Computed values

Within r²SCAN+rVV10, amorphous Sb40As21Si9Se30 (remark: a learned potential made the glass) is found to have a density (d) of 5.064 g/cm³, a modulus of elasticity of 25.7 GPa, an average atomic coordination of 2.87, a mean bond length of 2.618 Å and a per-atom formation energy of -0.0594 eV per atom. Within r2SCAN, the La-Ru-Rh compound La6Ru2Rh (#12) is found to have a theoretical density of 6.72 g/cm³. Sn2HgSeTe2 (#139) was studied in PBEsol, where its theoretical density equals 7.546 g/cm³, its mean nearest-neighbour distance equals 2.876 Å, its cell length a equals 4.360 Å, its length of lattice vector c equals 17.88 Å and its average nearest-neighbor distance at the 6-coordinate Sn site equals 3.057 Å. the Cu-Al compound Cu13Al3 (#38) was studied in r2SCAN, where its theoretical density equals 7.87 g/cm³, its energy above the convex hull of competing phases equals 29 meV per atom, its E_coh equals 3.96 eV per atom and its DOS at EF equals 0.30 per eV per atom. the hafnium zirconium oxide Hf3ZrO8 (#1) was studied in r2SCAN, where its theoretical density equals 9.00 g/cm³, its energy above the convex hull of competing phases equals 0 meV per atom and its E_coh equals 7.75 eV per atom. Pd3S8 (R-3) was studied in r2SCAN, where its theoretical density equals 4.74 g/cm³, its energy above the convex hull of competing phases equals 57 meV per atom, its E_coh equals 3.49 eV per atom and its DOS at EF equals 0.39 per eV per atom. Within r2SCAN, NiPt3 (P63/mmc) is found to have a theoretical density of 18.5 g/cm³. wolframite-type MgMoO4 was studied in r²SCAN+U, where its theoretical density equals 4.69 g/cm³ and its energy above the convex hull of competing phases equals -45 meV per atom.